Simulation summary

| Compound | Space group | Theory | Reflectance at 450 nm [%] | Reflectance at 550 nm [%] | Reflectance at 633 nm [%] | Reflectance at 650 nm [%] |
|---|---|---|---|---|---|---|
| BiAs | Fm-3m | r²SCAN+rVV10 | 94 | 94 | 93 | 93 |
| BaIn4PdPt2 | R-3m | r2SCAN meta-GGA | 35 | 56 | 68 | 69 |
| Fe3RuSc2 | R-3m | r2SCAN meta-GGA | 55 | 56 | 63 | 64 |
| Al2GaTi3 | Cmmm | r2SCAN meta-GGA | 49 | 49 | 49 | 50 |
| Cu2CoSe4 | C2/m | r2SCAN meta-GGA | 58 | 65 | 63 | 63 |
| La5PS4 | I4/mmm | r²SCAN+rVV10 | 21 | 14 | 24 | 29 |
| TiPt2Cu | Pmmn | r2SCAN meta-GGA | 53 | 59 | 56 | 56 |
| Ag5Se5Sn | C2/m | r2SCAN meta-GGA | 32 | 31 | 29 | 28 |
| GaRu5Ta4 | P4/mmm | r2SCAN meta-GGA | 54 | 51 | 50 | 50 |
| Cs2NaCdF6 | Fm-3m | r2SCAN meta-GGA | 0.0 | 25 | 25 | 23 |
| La3NiGa8Al2 | Pmmm | r2SCAN meta-GGA | 51 | 54 | 53 | 54 |
| Ba3CaZn8 | P3m1 | r2SCAN meta-GGA | 57 | 59 | 60 | 59 |